First-principles data

With r2SCAN+D3(BJ), we obtain for Y2TiNbGe2 (P-4m2) a cell volume V (Z = 1) of 124.2 Å³ and a volume per atom of 20.70 Å³.
With r2SCAN meta-GGA, we obtain for AcLi6Sb3 (R-3m) a conventional cell volume (hexagonal axes, Z = 3) of 654.9 Å³.